Calculated properties

* Eu2Y2Se5 [Cmcm]: r²SCAN calculated density 5.76 g/cc, energy above the convex hull of competing phases 24 meV per atom, atomisation energy per atom 5.05 eV/atom, D(EF) 0.25 per eV per atom
* tetragonal Pb3Y4F18 [P-421c, No. 114]: r²SCAN calculated density 6.41 g/cc, energy above the convex hull of competing phases 83 meV per atom, atomisation energy per atom 5.36 eV/atom
* Hf0.56Si0.32Ta0.12O2.06 glass: r2SCAN+rVV10 (remark: a learned potential made the glass) mass density (ρ) 6.669 g/cc, E 99.881 GPa, average cation coordination number 5.323, mean bond length ⟨d⟩ 1.966 Å, formation energy per atom -3.341 eV/atom
* monoclinic Pd2AuGaO5 [C2/m, No. 12]: r²SCAN calculated density 8.40 g/cc, energy above the convex hull of competing phases 42 meV per atom, atomisation energy per atom 4.04 eV/atom, D(EF) 0.12 per eV per atom
* cubic Ti7Mn8Ga [Pm-3m, No. 221]: r²SCAN calculated density 6.25 g/cc, atomisation energy per atom 4.00 eV/atom, D(EF) 0.73 per eV per atom
* trigonal Mg2Sc2Se5 [P-3m1, No. 164]: r2SCAN+rVV10 calculated density 3.83 g/cc, atomisation energy per atom 4.37 eV/atom
* cubic Ti2TaGe [Fm-3m, No. 225]: r²SCAN calculated density 9.050 g/cc, average nearest-neighbor distance 2.751 Å, lattice constant a 6.353 Å, mean bond length between the Ge site and its 8 nearest neighbours 2.751 Å
* rhombohedral Li3SmCl6 [R3, No. 146]: r2SCAN+rVV10 calculated density 2.95 g/cc, energy above the convex hull of competing phases 48 meV per atom
* monoclinic Ni2TiTe3 [P21/m, No. 11]: r2SCAN+rVV10 calculated density 6.72 g/cc
* Sn0.74In0.26O1.87 glass: r2SCAN+rVV10 (remark: a learned potential made the glass) mass density (ρ) 6.732 g/cc, E 129.873 GPa, average cation coordination number 5.871, mean bond length ⟨d⟩ 2.092 Å, formation energy per atom -1.759 eV/atom
* tetragonal Mg5Ag3 [P4/mmm, No. 123]: r²SCAN calculated density 4.87 g/cc, energy above the convex hull of competing phases 13 meV per atom, atomisation energy per atom 2.31 eV/atom, D(EF) 0.25 per eV per atom
* tetragonal Cu2ZnTiSe4 [P-42m, No. 111]: r²SCAN calculated density 5.28 g/cc, energy above the convex hull of competing phases 132 meV per atom, atomisation energy per atom 3.66 eV/atom